DFT results

r2SCAN+rVV10 gives Mg(0001) [P6_3/mmc] on BaSiO3(001) [P2_12_12_1] a shortest film–substrate distance of 2.00 Å and an interfacial dipole shift of 2.21 eV. r2SCAN+rVV10 gives Al(110) [Fm-3m] on CuInSe2(110) [I-42d] a shortest film–substrate distance of 2.39 Å and an interfacial dipole shift of -0.608 eV.